DFT results

ZnBeS2 in Pmn21 / HSE06 / calculated band gap 3.90 eV
Na₂CaNbF₈ in I4̄m2, No. 119 / r²SCAN / heat of formation -3.44 eV per atom